Within r2SCAN, the (001) surface of NaH in Fm-3m (9.6 Å film) is found to have a surface energy of 0.26 J/m².